Calculated properties

Co2U3Ge7 (space group Cmmm, orthorhombic) by r2SCAN meta-GGA -> electric field gradient (EFG) Vzz at cobalt nuclei -1.37 ×10²¹ V/m², electric field gradient asymmetry η at the cobalt nucleus 0.97, magnitude of the Co quadrupole coupling constant 13.9 MHz, position of the highest-frequency peak in the cobalt NQR spectrum 2.68 MHz
ordered Cd0.875Hg0.125S (space group P3m1, trigonal) by PET-MAD-S 1.6 (machine-learned potential) -> VRH shear modulus G 14.56 GPa, VRH Young's modulus 40.44 GPa, elastic tensor component C11 82.24 GPa, elastic tensor component C12 53.98 GPa, elastic tensor component C13 45.30 GPa, elastic tensor component C33 89.86 GPa
ordered Ta2.5Nb0.5S4 (space group Pm, monoclinic) by DFT (PBEsol) -> cell volume per atom 19 Å3/atom
Sr11Ge4N6 (space group P4/nbm, tetragonal) by r2SCAN meta-GGA -> ab-plane hole mass 0.59 m0
LuLaSe3 (space group Pnma, orthorhombic) by r2SCAN meta-GGA -> electron band mass 1.10 m0
AlInSr2Se5 (space group Cmc2_1, orthorhombic) by r2SCAN+rVV10 -> In 5s electron count per atom (filled states) 1.0, barycentre of the filled part of the In 5s band referenced to the valence band edge Ev -5.49 eV, In 5p electron count per atom (filled states) 1.6, Al 3p electron count per atom (filled states) 1.7, Se 4p electron count per atom (filled states) 4.9, barycentre of the filled part of the Se 4p band referenced to the valence band edge Ev -1.71 eV
K3RuO5 (space group P3121) by HSE06 hybrid DFT -> calculated min. direct gap 1.79 eV
Hf4GaP (space group P4/mcc), (112) surface by r2SCAN+rVV10 -> γ_surf 2.3 J/m^2
Al(100)/CuAlTe2(001) Schottky contact, lattice match 3 by r2SCAN+rVV10 with HSE06 band edges (remark: this method failed a lab check: a barrier's change between two metals on one substrate) -> electron injection barrier 1.50 eV, hole injection barrier 0.607 eV
CaFeF6 (space group P-1) by GW (G0W0@r2SCAN) -> VBM splitting between the two spin channels 1.66 eV, absolute energy difference between the majority- and minority-spin CBMs 0.96 eV, QP weight at the VBM 0.75, quasiparticle weight at the conduction band minimum 0.71
IrMoSi (space group P-62m, hexagonal) by r2SCAN meta-GGA -> density of states within about 0.2 eV of the Fermi energy 0.808 states/eV per atom
Y3InO6 (space group Cmc21) by r2SCAN meta-GGA -> maximum e33 over all directions 1.01 C m⁻², largest longitudinal piezoelectric modulus d 7.6 pC/N, largest piezoelectric shear constant d 12.1 pC/N, absolute hydrostatic piezoelectric constant dh 4.4 pC/N, longitudinal g_max 51.3 mV m/N, square of the maximum thickness-mode electromechanical coupling factor 3.4 %
PdIrBaGe2 (space group I-4m2, tetragonal) by r2SCAN meta-GGA -> modulus of elasticity in shear 29.6 GPa, Young modulus 77.3 GPa, lateral contraction ratio ν 0.31, theoretical density 8.74 g/cm³, bulk modulus −V(∂P/∂V) 65.3 GPa, elastic anisotropy (universal index) 1.4
Sc2Ba3Ge4O14 (space group C2, monoclinic) by HSE06 hybrid DFT -> clamped-ion dielectric permittivity ε(∞) 3.23, optical refractive index 1.80, double refraction 0.033, sub-bandgap reflectance 0.081, high-frequency polarizability α∞ 34.8 Å³ per formula unit
TaHf4ScGe4 (space group P4/m, tetragonal) by r2SCAN meta-GGA -> Ge 4s electron count per atom (filled states) 1.3, EF-referenced center of mass of the occupied Ge 4s partial DOS -9.44 eV, Ge 4p electron count per atom (filled states) 3.0, EF-referenced center of mass of the occupied Ge 4p partial DOS -3.42 eV
BiMg14Ca (space group Amm2, orthorhombic) by r2SCAN meta-GGA -> avg. Bader vol. (Ca) 15.6 Å³, avg. Bader vol. (Mg) 22.1 Å³, avg. Bader vol. (Bi) 51.2 Å³
OsCaBr6 (space group C2/m, monoclinic) by r2SCAN+rVV10 -> Néel point 4.2 K, molecular-field ordering temperature 6.7 K, Weiss constant θ -6.5 K, magnon bandwidth 2.1 meV, speed of the fastest magnons 1.4 km/s, spin-wave velocity along the slowest direction 0.54 km/s
CrLuO4 (space group I4_122, tetragonal) by r2SCAN+U and HSE06 -> clamped-ion dielectric permittivity ε(∞) 4.21, ionic part of the relative permittivity 11.0, optical refractive index 2.05, double refraction 0.225, sub-bandgap reflectance 0.119, high-frequency polarizability α∞ 9.34 Å³ per formula unit
S5I2O18 (space group C2/c, monoclinic) by r2SCAN+rVV10 -> energy above hull (E_hull) 0.0 meV per atom, cohesive energy (E_coh) 3.82 eV per atom, theoretical density 3.32 g/cm³, E_form (SOC) -1.039 eV per atom
Be2MgS3 (space group Cc, monoclinic), Li replacing Be (LiBe), 4a site, fractional coordinates 0.5, 0.24, 0.99, growth limit where the defect forms most readily by r2SCAN with HSE06 band edges (remark: further charges may be stable) -> formation energy at the VBM for charge state +1 1.29 eV, formation energy at the VBM for charge state 0 1.12 eV, formation energy at the VBM for charge state -1 2.04 eV
amorphous Te0.57Ge0.24Se0.19 by r2SCAN+rVV10 (remark: a learned potential made the glass) -> density (d) 5.131 g/cm³, Young modulus 19.430 GPa, mean number of nearest neighbours 2.533, mean bond distance 2.603 Å, formation energy -0.003 eV per atom
Au2Ge2BiSb (space group Pm, monoclinic), -0.5% [001] uniaxial strain by r2SCAN meta-GGA -> lowest q = 0 optical phonon frequency ν_opt (minus sign if imaginary) 37.73 cm-1
PtMo2Nb (space group Ama2, orthorhombic), (1 1 0) face, 8.2 Å thick by r2SCAN meta-GGA -> ⟨dNN⟩ 2.524 Å, z_max − z_min of the slab's atomic positions 6.552 Å, minimum nearest-neighbour distance 2.430 Å
amorphous hafnium scandium aluminum oxynitride (Hf0.67Sc0.28Al0.05O0.734N0.734) by r2SCAN+rVV10 (remark: a learned potential made the glass) -> mass per unit volume 8.11 g/cm³
Mg3AgGa12 (space group P4/mmm) by r2SCAN meta-GGA -> interband part of Im ε(ω) at a photon energy of 3 eV 8.1, interband part of Im ε(ω) at a photon energy of 5 eV 2.0
Re2Nb2S5Te3 (space group P3m1, trigonal) by HSE06+D3(BJ) -> calculated VBM–CBM gap 0.0 eV
DyIBr2 (space group C2/m, monoclinic) by r2SCAN+rVV10 -> cell volume per atom 37 Å3/atom
Ruddlesden–Popper TiNdNaO4 (space group P4/nmm, tetragonal) by r2SCAN meta-GGA (remark: 4f levels left out) -> energy above hull (E_hull) 0.0 meV per atom, theoretical density 5.14 g/cm³
Ni2Au3CuSn6 (space group P-31c) by MACE-MPA-0 (machine-learned potential) -> VRH shear modulus G 29.71 GPa, VRH Young's modulus 79.56 GPa, maximum zone-centre vibrational frequency of the computational cell 202.4 cm-1, ΔE relative to the P-31m ordered structure (67% unlike pairs) 0.956 meV per atom, νH 0.339, polycrystalline longitudinal elastic wave velocity vl 3.509 km/s
Pt(110) grown on YScO3(100) by r2SCAN+rVV10 (remark: this method failed a lab check: work of separation) -> work of separation 1.94 J/m^2
Ni3La2 (space group Immm, orthorhombic) by r2SCAN meta-GGA -> electric field gradient (EFG) Vzz at lanthanum nuclei 7.70 ×10²¹ V/m², electric field gradient asymmetry η at the lanthanum nucleus 0.78, magnitude of the La quadrupole coupling constant 38.4 MHz, position of the highest-frequency peak in the lanthanum NQR spectrum 7.68 MHz
As4S3O (space group P1), +3% biaxial strain in the (001) plane, other dimensions held by r2SCAN+D3(BJ) -> lowest q = 0 optical phonon frequency ν_opt (minus sign if imaginary) 56.50 cm-1